First-principles data

r2SCAN run on MgAl5 in Amm2 finished: energy above hull = 57 meV/atom, cohesive energy = 3.23 eV/atom, states at Fermi level = 0.37 per eV per atom, unenhanced Sommerfeld coefficient = 5.28 mJ/(mol K²), density = 2.61 g/cm³
r2SCAN run on TiNb2V2B6 in Cmmm finished: energy above hull = 44 meV/atom, cohesive energy = 6.72 eV/atom, states at Fermi level = 0.22 per eV per atom, unenhanced Sommerfeld coefficient = 5.6 mJ/(mol K²), density = 6.18 g/cm³